Mn$_2$N$_6$Y$_3$ in I4/mmm / r2SCAN / states at the Fermi level: 0.25 per eV per atom